Calculations on Ga2Na2OSe3 (C2, monoclinic) with r²SCAN+D4 yield a volume of the unit cell (Z = 2) of 350.9 Å³.